Computed values

r2SCAN gives Cu<sub>2</sub>InBSe<sub>4</sub> in I-4, #82 a unit-cell volume (16 atoms) of 329.3 Å³ and a volume per atom of 20.58 Å³.

r2SCAN gives NaTlRe<sub>2</sub>O<sub>8</sub> in I-4, #82 a unit-cell volume of 391.7 Å³ and a number of formula units Z of 2.

HSE06+D3(BJ) predicts that InAlTe<sub>3</sub> in C2/m, #12 has a unit-cell volume of 624.9 Å³ and a number of formula units Z of 4.

PBEsol gives Mn<sub>2</sub>V<sub>2</sub>O<sub>7</sub> in C2/m, #12 a unit-cell volume of 264.5 Å³, a number of formula units Z of 2 and a volume per atom of 12.02 Å³.

r2SCAN gives Ra<sub>2</sub>SrMoO<sub>6</sub> in I4/m, #87 a unit-cell volume of 326.2 Å³ and a number of formula units Z of 2.

PBEsol predicts that Nb<sub>3</sub>W<sub>2</sub> in C2/m, #12 has a unit-cell volume (Z = 4) of 332.5 Å³ and a volume per atom of 16.62 Å³.

r2SCAN predicts that PrNiSi in I4<sub>1</sub>md, #109 has a unit-cell volume (12 atoms) of 237.4 Å³.

PBEsol predicts that diamond cubic Si has a unit-cell volume (8 atoms) of 161.0 Å³.

MS1 gives Au2CdZn in I4/mmm (remark: doubtful: it relaxed to a cell whose proportions differ from the given one's by over 8%) a unit-cell volume (8 atoms) of 135.5 Å³.

MACE-MPA-0 (machine-learned potential) gives CdHgSe<sub>2</sub> in P4/mmm, #123 a unit-cell volume of 96.97 Å³ and a number of formula units Z of 1.

PET-OMAD-S (machine-learned potential) predicts that YScN<sub>2</sub> in Cmmm, #65 has a unit-cell volume of 306.7 Å³, a number of formula units Z of 6 and a volume per atom of 12.78 Å³.

r2SCAN predicts that MgCu2Sn in P63/mmc has a unit-cell volume (Z = 2) of 130.2 Å³.

r2SCAN gives MgInGaO4 in Imma a unit-cell volume of 315.8 Å³ and a number of atoms in the cell of 28.

r2SCAN gives Ca<sub>4</sub>SnBi<sub>4</sub> in P3m1, #156 a unit-cell volume (Z = 8) of 2450 Å³.

r2SCAN predicts that NaLa<sub>3</sub>I<sub>4</sub> in P-3m1, #164 has a unit-cell volume (8 atoms) of 265.6 Å³.

PBEsol predicts that GeSn<sub>11</sub> in P31m, #157 has a unit-cell volume (12 atoms) of 404.5 Å³.